| Formula | Space group | Theory | Result |
|---|---|---|---|
| MgSiAs₂ | Pna2₁ | rMS-RPBEl | volume of the unit cell 386.4 Å³; number of formula units Z 4 |
| Ca4As2BrI | R-3m | SevenNet-0 (machine-learned potential) | volume of the unit cell (hexagonal axes, 24 atoms) 727.6 Å³ |
| Ba | Fm-3m | PET-OMat-S (machine-learned potential) | volume of the unit cell (4 atoms) 261.5 Å³ |
| Ga₃PdSr | Cmcm | DFT-LDA | volume of the unit cell (20 atoms) 379.8 Å³ |
| Cs2MgHgF6 | P-3m1 | r²SCAN+rVV10 | volume of the unit cell 193.4 Å³; number of atoms in the cell 10 |
| GaZnAgSe₃ | I-42d | r2SCAN meta-GGA | volume of the unit cell 1158 Å³; number of formula units Z 8 |
| Al₁₆Ba₅S₂₉ | P1 | HSEsol | volume of the unit cell (50 atoms) 1129 Å³ |
| NbW3CN3 | P-6m2 | PET-OMAD-S (machine-learned potential) | volume of the unit cell (8 atoms) 82.16 Å³ |
| ZnNa₄P₂ | R-3m | HSE06 hybrid DFT | volume of the unit cell (hexagonal axes) 528.5 Å³; number of atoms in the cell 21 |
| TiHfPb₂O₆ | P4/mmm | DFT (PBEsol) | volume of the unit cell 131.4 Å³; number of formula units Z 1 |
| BaCa8Pd | P-31m | r2SCAN meta-GGA | volume of the unit cell 415.3 Å³; number of atoms in the cell 10 |
| Ti₃ZrO₈ | P-4m2 | rev-vdW-DF2 | volume of the unit cell (12 atoms) 146.8 Å³ |
| MgCl₂ | P4₂/mnm | PET-MAD-S 1.6 (machine-learned potential) | volume of the unit cell 131.0 Å³; number of atoms in the cell 6 |
| SnPbTe₂ | R-3m | r²SCAN+rVV10 | volume of the unit cell (hexagonal axes, 12 atoms) 395.6 Å³ |
| Yb₄P₂O | I4/mmm | DFT (PBEsol) | volume of the unit cell 280.2 Å³; number of formula units Z 2; volume per atom 20.01 Å³ |
| Zr₂PbBaO₆ | Pmm2 | SevenNet-0 (machine-learned potential) | volume of the unit cell (Z = 1) 153.7 Å³ |